Simulation summary

* Cr2VO5 [#141], at a temperature of 300 K: r²SCAN+U wavenumber below which modes carry 50% of the heat in a polycrystal with 100 nm grains 129 cm⁻¹, wavenumber below which modes carry 90% of the heat in a polycrystal with 100 nm grains 308 cm⁻¹
* Bi3TeSe2 [P-3m1]: r²SCAN+rVV10 (remark: without scattering by electrons; metallic, and in good metals electrons carry most of the heat; the lattice part leaves out scattering by electrons, so may be too high) κL along a at 300 K (BTE, r2SCAN) 1.84 W/m·K, b-axis lattice thermal conductivity at 300 K from the Boltzmann transport equation with r2SCAN 1.84 W/m·K, c-axis phonon thermal conductivity κph at T = 300 K (Boltzmann transport equation, r²SCAN meta-GGA) 0.38 W/m·K, isotropic average of the lattice thermal conductivity tensor at 300 K without isotopic disorder (phonon Boltzmann equation, r2SCAN meta-GGA) 1.36 W/m·K, lattice thermal conductivity along the most conductive direction at 300 K (BTE, r2SCAN) 1.84 W/m·K
* VN in contact with diamond(100): r²SCAN with HSE06 band edges (remark: this method failed its lab check) ΦBn 4.34 eV, ΦBp 0.96 eV
* K2AgH3 [Cmce]: r²SCAN hole mass along the a-axis 0.70 mₑ, hole eff. mass (c direction) 41 mₑ
* TiSi2(010) [Fddd]/hexagonal WS2(0001) junction: r²SCAN+rVV10 shortest nearest-neighbour distance across the interface 2.82 Å, dipole potential step across the interface 0.17 eV
* MnRhNiGa [#216], (110) face, 8.3-Å-thick slab: r²SCAN density of states N(E) averaged over approximately EF ± 0.2 eV 0.537 states/eV per atom, spin polarisation near the Fermi level -2.36 %, largest local spin magnetic moment μ_spin 4.165 Bohr magnetons
* Na2DyCl5 [#62]: r²SCAN+rVV10 bulk elastic modulus 31 GPa
* ZrTiMn11 [#8]: r²SCAN largest spin magnetic moment in an atom-centered sphere 3.65 Bohr magnetons